Computed values

DD-r2SCANH gives trigonal CsPdO₆Br (space group P312) a calculated smallest direct gap of 3.651 eV.